DFT results

## TaHf$_2$MoCo$_2$ (space group #42)
PBEsol results
lowest optical phonon at the zone centre (negative if imaginary): 83.68 cm⁻¹
electron-phonon coupling constant λ: 0.646
electrons' mean free path at 300 K: 2.081 nm

## ScTiCu2As3 (space group R3m)
r2SCAN results
shear modulus: 52 GPa
Young's modulus: 134 GPa

## CaZn$_5$ (space group #191)
r2SCAN results
remark: metallic, and in good metals electrons carry most of the heat
electronic thermal conductivity by Wiedemann Franz at 300 K: 60 W/(m K)
bulk over shear modulus: 1.54
longitudinal sound speed: 4.78 km/s
transverse sound speed: 2.82 km/s
mean sound speed: 3.12 km/s
Debye temperature: 362 K
minimum lattice thermal conductivity: 0.88 W/(m K)

## glassy W$_{0.61}$Co$_{0.39}$
r2SCAN results
remark: a learned potential made the glass; some cells are partly ordered
harmonic heat capacity (500 K): 0.180 J/(g K)
harmonic heat capacity (600 K): 0.182 J/(g K)

## La$_3$Pt$_8$Cu (space group #160)
r2SCAN results
calculated band gap: 0.00 eV

## CdPb$_4$S$_5$ (space group #139)
HSE06 results
volume: 25.7 Å³ per atom

## Cd$_3$HgZn$_2$Te$_6$ (space group #8)
optPBE-vdW results
volume: 34.4 Å³ per atom

## ZnInGeAs$_3$ (space group #8)
r2SCAN+rVV10 results
volume: 24.1 Å³ per atom

## BaRhIn$_3$ (110) surface (space group #65), outermost layer half a plane of In, subsurface In and Ba
r2SCAN results
tensile surface stress averaged over directions: 0.7 N/m

## Co$_2$AlGe (space group #225)
PET-OMat-S (machine-learned potential) results
lowest optical phonon at the zone centre (negative if imaginary): 185.8 cm⁻¹

## BaSrGa2 (space group C2)
LDA results
remark: doubtful: it includes the strain energy of another functional's geometry
energy of formation: -0.40 eV per atom

## RbKHgTe (space group #216)
AM05 results
mean electron mass: 0.33 electron masses

## AgV$_2$F$_{11}$ (space group #140)
r2SCAN shifted to the HSE06 gap results
refractive index at long wavelengths: 1.84
electronic permittivity: 3.39
refractive index at 589 nm: 1.98
birefringence at long wavelengths: 0.038
birefringence at 589 nm: 0.055
Abbe number: 5.2

## CuFeCr4Se8 (space group F-43m)
r2SCAN results
energy of formation: -0.73 eV per atom

## Mg$_2$LaHgP$_3$ (space group #194)
CAM-B3LYP results
volume: 24.2 Å³ per atom

## C$_{10}$H$_8$Br$_2$Cl$_2$N$_2$Pd (space group #2)
LDA results
remark: doubtful: it includes the strain energy of another functional's geometry
energy of formation: -0.15 eV per atom

## YIrPdGe$_2$ (space group #119)
r2SCAN results
calculated band gap with spin-orbit coupling: 0.00 eV

## AlB2-type BaGa$_2$ (10$\bar{1}$1) surface
r2SCAN results
surface energy: 0.66 J/m²

## K$_2$BaCdBiSb (space group #26)
r2SCAN+rVV10 results
volume: 36.0 Å³ per atom

## ZnGeN$_2$ (space group #26)
HSE06 results
complexity factor of the electrons in HSE06: 1
electron mass in HSE06, in the lightest direction: 0.21 mₑ
electron mass in HSE06, in the heaviest direction: 0.24 mₑ
least vertical distance from the electrons' band to the next, near its edge, in HSE06: 2.04 eV
assured complexity factor of the electrons in HSE06: 1
assured density-of-states mass of the electrons in HSE06: 0.22 mₑ

## YCu4In6 (space group I-42m)
r2SCAN results
resistivity times mean free path along worst axis: 26.0 ×10⁻¹⁶ Ω m²

## Ge (110) covered by ZrC
r2SCAN results
interface energy: 0.61 J/m²

## Cu$_2$Al$_2$Se$_3$S (space group #5), Se on the S site, in the growth that favours it most
r2SCAN with HSE06 band edges results
formation energy with Fermi level at valence band top (charge 0): -0.02 eV
formation energy with Fermi level at valence band top (charge -1): 3.21 eV
formation energy with Fermi level at valence band top (charge -2): 5.49 eV

## BaAg2GeSSe3 (space group Cm), -0.75% uniaxial strain along [100]
HSE06 results
calculated band gap: 1.13 eV

## RbV$_4$Cl$_{11}$ (space group #51)
r2SCAN+U+rVV10 results
electrons per atom (filled shells, Rb 4p): 6.0
band centre from the Fermi level (filled shells, Rb 4p): -10.60 eV
electrons per atom (filled shells, V 3d): 3.5
band centre from the Fermi level (filled shells, V 3d): -2.07 eV
electrons per atom (filled shells, Cl 3p): 5.5
band centre from the Fermi level (filled shells, Cl 3p): -3.78 eV

## BaMg$_3$Au$_2$ (space group #191)
r2SCAN results
interband ε2 (0.5 eV): 75
interband ε2 (0.75 eV): 69
interband ε2 (1 eV): 53
interband ε2 (1.25 eV): 34
interband ε2 (1.5 eV): 26
interband ε2 (2 eV): 10

## PtSe (space group #166)
r2SCAN+rVV10 results
resistivity times mean free path along worst axis: 16.1 ×10⁻¹⁶ Ω m²

## ZnBeSe2 (space group I-42d), Zn on Se's site, in the growth that favours it most
r2SCAN with HSE06 band edges results
formation energy with Fermi level in mid gap: 3.29 eV

## I-42d AgInS2(110) on P-4m2 AlInP2(100) [zincblende (110)], fit 3
HSE06 results
remark: this method missed its lab check
valence offset (film less substrate): -0.33 eV
conduction offset (film less substrate): -1.05 eV

## TaNbCo$_4$Al$_6$ (space group #139)
optB88-vdW results
density of states within about 0.4 eV of the Fermi level: 0.521 states/eV per atom

## TiPtZnAl (space group F-43m)
r2SCAN results
mean Bader charge (Ti): 1.43 e
mean Bader charge (Pt): -2.66 e
mean Bader charge (Zn): -0.44 e
mean Bader charge (Al): 1.66 e

## La$_3$FeWO$_6$S$_3$ (space group #176)
r2SCAN results
electron mass (along c): 2.0 m_e